First-principles data

According to BEEF-vdW, monoclinic ReTa4Se10 in No. 8 has a N(E) within ~0.4 eV of E_F of 0.452 states/eV per atom. At the HSE06 + spin-orbit coupling level, p-type carriers in rhombohedral Ga2Zn2O5 in No. 160 shows an absolute Seebeck coefficient S(T = 600 K) at doping level N = 1e+18 cm⁻³ of 782 uV/K, an absolute Seebeck coefficient S(T = 600 K) at doping level N = 1e+19 cm⁻³ of 583 uV/K, an absolute Seebeck coefficient S(T = 600 K) at doping level N = 1e+20 cm⁻³ of 385 uV/K and an absolute Seebeck coefficient S(T = 600 K) at doping level N = 1e+21 cm⁻³ of 188 uV/K. According to r²SCAN, tetragonal AgCo2Ti3 in No. 123 has a saturation magnetic polarisation J_s of 0.38 T and a Fermi-level spin polarization of 50 %. At the MS2 level, tetragonal CuAuPtFe in No. 119 shows an average volume per atom of 14.0 A^3/atom. At the GGA-PBEsol level, orthorhombic Ir5Mn in No. 65 shows a N(E) within ~0.4 eV of E_F of 0.902 states/eV per atom, an electron spin polarization in an energy window around E_F of 20.06 % and a highest spin magnetic moment among all atomic sites of 2.221 μ_B. At the PBEsol+DMFT level, tetragonal CrW2V5 in No. 139 (at 6 GPa) shows a calculated bandgap of 0.00 eV. According to HSE06 + spin-orbit coupling, p-type carriers in monoclinic Ba6TeSe2S3 in No. 12 has a maximum S²σ/τ at room temperature of 4.9 ×10¹⁰ W/(m K² s), a maximum S²σ/τ at 600 K of 9.3 ×10¹⁰ W/(m K² s) and a maximum S²σ/τ at 900 K of 13 ×10¹⁰ W/(m K² s). At the r²SCAN+rVV10 level, Sn-119 Moessbauer spectrometry of cubic SnCd3Rb4Cl12 in No. 229 shows an isomer shift (IS) at the Sn site relative to CaSnO3 or SnO2 of 4.24 mm/s and a quadrupole splitting (QS) at the Sn site of 0.00 mm/s. According to r²SCAN, tetragonal FeNbTa in No. 107 has a Bader partial charge averaged over Ta sites of 0.30 e, a Bader partial charge averaged over Nb sites of 0.45 e and a Bader partial charge averaged over Fe sites of -0.75 e. At the r²SCAN+rVV10 level, the hexagonal MoP(10-10)/cubic NiSi2(111) interface shows a W_sep of 1.86 J/m^2, a shortest nearest-neighbour distance across the interface of 2.23 Å and a junction contact potential of 0.78 eV. According to HSE, the (110) surface of tetragonal Pt5Cr in No. 123 (3.8 Å film) (remark: doubtful) has a work function of 5.50 eV. At the r²SCAN + spin-orbit coupling level, n-type carriers in tetragonal CuRbC2 in No. 131 shows a maximum S²σ/τ at room temperature of 13 ×10¹⁰ W/(m K² s), a maximum S²σ/τ at 600 K of 32 ×10¹⁰ W/(m K² s) and a maximum S²σ/τ at 900 K of 53 ×10¹⁰ W/(m K² s). According to r²SCAN+rVV10, triclinic C8H8N2S in No. 2 has an energy separation between the two highest valence bands of 0.01 eV. At the HSE level, the hafnium–aluminum complex (HfZr–AlZr) in m-ZrO2 (remark: the host may rearrange around Al_Zr–Hf_Zr(+1); the host may rearrange around Al_Zr(+1)) shows a pair binding energy (Fermi level at the host's own trapped hole's level, energy cost of separating the pair) of 0.01 eV. According to r²SCAN, tetragonal GaPd6Ta in No. 123 has an average volume per atom of 14.9 A^3/atom. According to r²SCAN, initial state alone, tetragonal TiHf2O6 in No. 136 (element: O) has a site-averaged O 1s BE (initial-state approximation) of 526.67 eV and a span of 1s core-level energies over all oxygen sites without final-state effects of 0.16 eV. At the r²SCAN+rVV10 level, monoclinic AgBr2 in No. 12 shows a 400–700 nm absorption cross section per volume of a sphere in water in the small-particle limit of 33 μm²/μm³ and a 700–1350 nm absorption cross section per volume of a sphere in water in the small-particle limit of 8.2 μm²/μm³. At the r²SCAN+U level, triclinic SrNi2P2O8 in No. 2 shows a square root of the a-axis mean-square displacement of Sr at 298 K of 0.101 Å, an rms vibrational amplitude of Sr in the b direction at 298 K of 0.087 Å, an rms vibrational amplitude of strontium in the c direction at 298 K of 0.082 Å, a square root of the a-axis mean-square displacement of Ni at 298 K of 0.071 Å, an rms vibrational amplitude of Ni in the b direction at 298 K of 0.097 Å and an rms vibrational amplitude of nickel in the c direction at 298 K of 0.084 Å. According to r²SCAN+rVV10, Pnma TiSi(110) on Fd-3m HfW2(100) has a W_sep of 4.32 J/m^2, a shortest nearest-neighbour distance across the interface of 2.35 Å and a junction contact potential of -0.03 eV. At the r²SCAN+rVV10 level, Pa2PI2 in P-3m1 shows a mean imaginary dielectric constant ε₂ due to interband transitions at wavelengths of 800 to 2500 nm of 12. According to r²SCAN, tetragonal AuFeMn2N in No. 123 has an EFG asymmetry parameter η at the Fe site of 0.00. According to r²SCAN, SrAuF6 in P-1 has a zz component of the Sr electric-field-gradient tensor in its principal axis system of -5.81 ×10²¹ V/m², an EFG asymmetry parameter η at the Sr site of 0.31, a magnitude of e²qQ/h at the Sr site of 42.9 MHz and a highest zero-field quadrupole resonance frequency of the Sr nuclei of 7.09 MHz. According to HSE, interstitial helium diffusion in GaAs (q=0) has a 3D migration energy barrier E_m of 0.66 eV. According to r²SCAN, trigonal Ga2ZnPd2Y in No. 164 has a mean atoms-in-molecules (AIM) basin volume for Y of 16.4 Å³, a mean atoms-in-molecules (AIM) basin volume for Pd of 20.3 Å³, a mean atoms-in-molecules (AIM) basin volume for Zn of 12.7 Å³ and a mean atoms-in-molecules (AIM) basin volume for Ga of 17.9 Å³. At the r²SCAN level, cubic Co4Mn3Ti in No. 229 shows a mean atoms-in-molecules (AIM) basin volume for Ti of 9.1 Å³, a mean atoms-in-molecules (AIM) basin volume for Mn of 11.1 Å³ and a mean atoms-in-molecules (AIM) basin volume for Co of 13.4 Å³. According to r²SCAN, Sr2RhF7 in P21/c has a specific heat at constant volume at 298 K of 0.520 J g⁻¹ K⁻¹. At the r²SCAN+rVV10 level, monoclinic Au3Ag2S3 in No. 5 shows an E_f of 0.01 eV atom⁻¹. At the HSE level, tetragonal B2AsP in No. 122 shows a calculated bandgap of 1.85 eV. At the HSE level, Li8SnO6 in R-3 shows a calculated direct gap E_g^dir of 5.95 eV, a calculated band gap with SOC of 5.92 eV and a calculated direct gap E_g,dir with spin-orbit coupling included of 5.95 eV. According to r²SCAN, a self-trapped electron polaron in monoclinic SrZn2As2O8 in No. 14 has an energy gain upon self-trapping of 0.45 eV, a trap level below the conduction band edge of 2.93 eV and a lattice distortion energy of 2.48 eV. At the PBEsol+SOC level, boron at the silicon position (BSi) (site 5 of 5) in monoclinic SnSi5N8 in No. 6 (1 in 10) shows a net magnetic moment of the simulation cell (spin only) of 0.901 μ_B, a highest spin magnetic moment among all atomic sites of 0.350 μ_B and a maximum magnitude of the site-projected orbital moment of 0.000 μ_B. According to r²SCAN, tetragonal Pd2SrSbAs in No. 129 has a 400–700 nm absorption cross section per volume of a sphere in water in the small-particle limit of 35 μm²/μm³ and a 700–1350 nm absorption cross section per volume of a sphere in water in the small-particle limit of 5.0 μm²/μm³.